Computed values

r2SCAN+rVV10 run on BaO(100)/CdTe(110) finished: ideal work of separation = 0.466 J m⁻², smallest cross-interface atomic separation = 2.18 Å, interface dipole barrier = -2.07 eV
r2SCAN run on Sr4Au (Pm-3m) finished: 5d orbital population per Au atom (occupied states) = 9.9, centroid of the occupied Au 5d PDOS (E_F = 0) = -5.08 eV
r2SCAN+U run on V4MnMgO12 (P1, no. 1) finished: average Bader volume per Mg atom = 4.7 Å3, average Bader volume per Mn atom = 7.9 Å3, average Bader volume per V atom = 6.8 Å3, average Bader volume per O atom = 12.7 Å3
HSE06 run on La2Te4SO14 (P-1) finished: calculated smallest direct band-gap energy E_g,dir = 4.83 eV, calculated E_g (with SOC) = 4.70 eV, calculated minimum direct band gap with spin-orbit coupling = 4.76 eV
r2SCAN run on InMg3 (I4/mmm, no. 139) finished: shear modulus G = 21.0 GPa, E-modulus = 54.3 GPa, Poisson's ratio (μ) = 0.30, mass per unit volume = 3.48 g/cm3, hydrostatic bulk modulus = 44.2 GPa, universal anisotropic index = 0.03
GW (G₀W₀@r2SCAN) run on B4P3As (P3m1, no. 156), [11-20]–[1-100] shear strain: +2.4% finished: calculated band gap = 1.36 eV
r2SCAN run on TiSe2O6 (P21/c, no. 14) finished: V_zz at the Ti nucleus = 1.48 ×10²¹ V/m², electric field gradient asymmetry η at the titanium nucleus = 0.95, size of the Ti NMR quadrupolar coupling C_Q = 8.85 MHz, highest-frequency Ti NQR line = 1.71 MHz, V_zz at the Se nucleus = -35.4 ×10²¹ V/m², electric field gradient asymmetry η at the selenium nucleus = 0.09
HSE06 run on PbGe2Br6 (C2/m, no. 12), freestanding sheet, 1L finished: electron band mass = 0.30 mₑ
HSEsol run on MoIrNi (P21/m) finished: calculated band gap = 0.00 eV
r2SCAN+U run on Co4HoBaO7 (Cmc21, no. 36) finished: a-axis hole mass m_h,a = 2.1 mₑ, effective mass of holes in the c direction = 4.8 mₑ
r2SCAN run on BeHgSe2 (Pna21, no. 33) finished: hole Fröhlich coupling constant = 1.3, Fröhlich coupling constant α_e = 0.63
r2SCAN run on Ba2YCu4O8 (Cmmm) finished: net spin moment = 0.00 μ_B/atom
r2SCAN+rVV10 run on film of Pb(111) on Pt2Si(112) finished: ideal work of separation = 1.81 J m⁻², work of adhesion W_ad (at most 2γ_metal) = 0.93 J m⁻², contact angle = 0 deg, equilibrium interfacial distance d_0 = 2.23 Å
r2SCAN run on Pd5B (P21/c, no. 14) finished: Drude plasma energy ħΩ_p = 4.82 eV, rms Fermi velocity ⟨v_F²⟩^(1/2) = 6.49 ×10⁵ m/s, ρ_0λ product = 14.4 ×10⁻¹⁶ Ω m², ħω_p,min = 4.59 eV, maximum plasma energy ħω_p = 5.03 eV, product of bulk resistivity and mean free path (ρ_0λ) along the optimal axis = 13.4 ×10⁻¹⁶ Ω m²
r2SCAN+rVV10 run on GdTl9Te6 (I4/m, no. 87) (remark: has imaginary modes) finished: lowest phonon frequency ω_min (imaginary shown as negative) = -10 cm^-1, high-frequency edge of the phonon DOS = 124 cm^-1, highest zone-center longitudinal optical phonon frequency = 123 cm^-1
r2SCAN run on Nb3YO6 (P-62m, no. 189) finished: ΔH_f = -2.99 eV per atom
r2SCAN+rVV10 with HSE06 band edges run on InAl4Sb5 (Imm2), interstitial H finished: (1+/1-) level relative to the valence band maximum = 0.44 eV, (1+/1-) level's depth below the conduction band minimum = 1.16 eV
r2SCAN run on Hf3MoC4 (R-3m), (0001) surface, ending in half a plane of Mo over C finished: E_surf = 3.13 J m⁻²
r2SCAN run on BeCaSi2As4 (I-4, no. 82) finished: V/N = 22.9 Å³ per atom
r2SCAN run on lithium triniobate (P21/c, no. 14) finished: shear modulus G = 61.3 GPa, E-modulus = 154 GPa, Poisson's ratio (μ) = 0.26, mass per unit volume = 4.99 g/cm3, hydrostatic bulk modulus = 106 GPa, universal anisotropic index = 0.14
SOGGA run on CdLaPS (R-3m, no. 166) finished: electron band mass = 0.19 mₑ
r2SCAN run on MgFe(CO3)2 (R-3) finished: mass per unit volume = 3.51 g/cm3, energy above the convex hull of competing phases = 12 meV atom⁻¹, atomisation energy per atom = 5.69 eV per atom; vs experiment: MgFe(CO3)2 (pistomesite, R-3c): density = 3.42 g/cm³ (single crystal)
r2SCAN+U run on orthorhombic NiLi2O2, temperature: 600 K finished: phonon frequency at which cumulative κ_lat reaches 50% of the total = 126 cm^-1, phonon frequency at which cumulative κ_lat reaches 90% of the total = 276 cm^-1
r2SCAN run on Zn3MgSb3 (R-3, no. 148) finished: mean imaginary dielectric constant ε₂ due to interband transitions at wavelengths of 800 to 2500 nm = 13
HISS run on Pb2Cu2LaCa (P-3m1, no. 164) finished: calculated band gap = 0.00 eV
r2SCAN with HSE06 band edges run on BeAg2GeS4 (I-4, no. 82), substitutional iron on the germanium site (remark: further charges may be stable) finished: number of singly occupied orbitals in the 0 charge state = 4, number of singly occupied orbitals in the -1 charge state = 5, number of singly occupied orbitals in the -2 charge state = 4
r2SCAN+U+rVV10 run on CoSrKBr5 (C2/c, no. 15) finished: average partial charge on potassium by Bader partitioning = 0.87 e, average partial charge on strontium by Bader partitioning = 1.59 e, average partial charge on cobalt by Bader partitioning = 1.11 e, average partial charge on bromine by Bader partitioning = -0.71 e
PET-OMat-S (machine-learned potential) run on Sc4GaC2Bi (P-6m2) finished: ΔH_f = -0.62 eV per atom
r2SCAN+rVV10 with HSE06 band edges run on silicon diselenide (I-42d, no. 122), substitutional oxygen on the selenium site, under the most favorable growth conditions for the defect finished: midgap formation energy = 0.84 eV
PET-MAD-S 1.6 (machine-learned potential) run on MoW4Ta2 (R-3m, no. 166), +1.6% [0001] uniaxial strain finished: strain energy per atom = 3.148 meV atom⁻¹, uniaxial normal stress (compression negative) = 3.776 GPa
HSE06 run on GaLiSi2O6 (C2/c, no. 15), lithium monovacancy (remark: further charges may be stable; The perfect crystal gains by a distortion that a defect or a carrier set off in another calculation, so it is probably unstable at 0 K, and these numbers are for the undistorted form) finished: (0/1-) level relative to the valence band maximum = 0.82 eV, (0/1-) level's depth below the conduction band minimum = 5.70 eV
r2SCAN+U run on V3OF5 (C2/m, no. 12) finished: root mean square displacement (RMSD) of V along the crystallographic a axis at 298 K = 0.070 Å, square root of the b-axis mean-square displacement of V at 298 K = 0.085 Å, u_rms,∥c(V, 298 K) = 0.072 Å, root mean square displacement (RMSD) of O along the crystallographic a axis at 298 K = 0.078 Å, square root of the b-axis mean-square displacement of O at 298 K = 0.102 Å, u_rms,∥c(O, 298 K) = 0.076 Å